Computed values

compound; symmetry; functional; result; observed
V₃B₄; Immm; r2SCAN meta-GGA; "mass per unit volume 5.51 g/cm³; energy of cohesion 6.42 eV atom⁻¹; total DOS at the Fermi energy 0.377 per eV per atom"; density 5.44 g/cm³ (D7b, Mn3B4 type, X-ray density)
TiVN₂; Fd3̄m; r2SCAN meta-GGA; "mass per unit volume 5.67 g/cm³; energy above the lowest-energy combination of other phases 36 meV/atom; energy of cohesion 6.35 eV atom⁻¹; total DOS at the Fermi energy 0.27 per eV per atom"; -
LuNpN2; R-3m; r2SCAN meta-GGA; "mass per unit volume 12.85 g/cm³; energy of cohesion 6.35 eV atom⁻¹"; -
lithium fluoride; -; DFT (PBEsol); mass per unit volume 2.68 g/cm³; density 2.64 g/cm³ (NaCl type)
CoMn(TeO₃)₂; Pmc2₁; r²SCAN+U; mass per unit volume 4.99 g/cm³; -
stannous chloride; P3; optB86b-vdW; "mass per unit volume 4.12 g/cm³; energy above the lowest-energy combination of other phases 14 meV/atom"; SnCl2 (Pnma): density 3.9 g/cm³ (298 K)
TlAl₂PS₂; P4̄m2; rev-vdW-DF2; "mass per unit volume 4.36 g/cm³; energy above the lowest-energy combination of other phases 51 meV/atom"; -
OsRhAl₂; I4/mmm; r2SCAN meta-GGA; "mass per unit volume 10.82 g/cm³; energy of cohesion 6.02 eV atom⁻¹; total DOS at the Fermi energy 0.30 per eV per atom"; -